MnFeSiO4 (space group Pnma, orthorhombic) | r²SCAN+U | lattice vibrational free energy at 50 K: 75 meV per atom | lattice vibrational free energy at 100 K: 74 meV per atom | lattice vibrational free energy at 200 K: 66 meV per atom | lattice vibrational free energy at 298 K: 51 meV per atom | lattice vibrational free energy at 600 K: -30 meV per atom | lattice vibrational free energy at 1000 K: -192 meV per atom
LaYNi (space group P21/m, monoclinic) | r2SCAN | interband part of Im ε(ω) at a photon energy of 0.5 eV: 73 | interband part of Im ε(ω) at a photon energy of 0.75 eV: 42 | interband part of Im ε(ω) at a photon energy of 1 eV: 28 | interband part of Im ε(ω) at a photon energy of 1.25 eV: 27 | interband part of Im ε(ω) at a photon energy of 1.5 eV: 27 | interband part of Im ε(ω) at a photon energy of 2 eV: 18